Computed values

According to r2SCAN, Ca2Cu3ZnSi4 in P-4m2 has a unit cell volume of 162.6 Å³, a number of formula units Z of 1 and a volume per atom of 16.26 Å³.

According to HSE06, orthorhombic In3GaAs3P in Pmm2 has a unit cell volume of 210.2 Å³ and a number of formula units Z of 1.